DFT results

C12H13IN2O4 (space group P21) by r2SCAN+rVV10 -> cell volume 650.9 Å³, number of formula units Z 2
tetragonal Mo2B by PET-OMat-S (machine-learned potential) -> cell volume (12 atoms) 146.7 Å³
NiPtGe2 (space group Pmc21) by PET-MAD-S 1.6 (machine-learned potential) -> cell volume (Z = 2) 118.8 Å³
PbIn4AgNa (space group P4/mmm) by DFT (r2SCAN) -> cell volume (7 atoms) 180.4 Å³